Calculated properties

Compound  Symmetry  Theory  Lightness in the CIE L*a*b* color space  CIELAB red-green coordinate a*  b* coordinate in CIELAB colour space  CIE 1976 a,b chroma
Sc$_{2}$Ni$_{3}$Si$_{4}$  Cmce  r2SCAN  76  2  4  5
SrZn$_{2}$Sb$_{2}$  Amm2  r2SCAN+rVV10  72  -1  -7  7
ZrSbS4  C2/m  r2SCAN+rVV10  65  -8  13  16
IrPtAl$_{2}$  P4/mmm  r2SCAN  75  2  8  8
Ca$_{3}$Ni$_{2}$  R$\bar{3}$  r2SCAN  78  1  -2  2
Pd5Au2Zn  I4/mmm  r2SCAN  82  2  7  7
Rb$_{2}$K$_{6}$Au$_{2}$O  P$\bar{3}$1m  r2SCAN  55  7  47  47
Ac$_{2}$Au$_{3}$Al$_{4}$Ge  P$\bar{4}$m2  r2SCAN  76  -1  -2  2
scandium trialuminide  P6$_{3}$/mmc  r2SCAN  81  1  -1  1
La$_{2}$MgAs$_{2}$  P4/mbm  r2SCAN+rVV10  72  2  7  7
Y$_{3}$RuAu$_{2}$  P4/mmm  r2SCAN  77  -6  15  16
Sc$_{4}$NiIrCu$_{2}$  R$\bar{3}$m  r2SCAN  71  -1  6  6
Ti$_{4}$C$_{2}$S  Cmcm  r2SCAN  75  2  4  5
SrAu$_{5}$Si$_{2}$  Immm  r2SCAN  80  0.00  11  11
NiCu3  P-6m2  r2SCAN  85  0.00  5  5
IrPdZnAl  P4mm  r2SCAN  77  0.00  8  8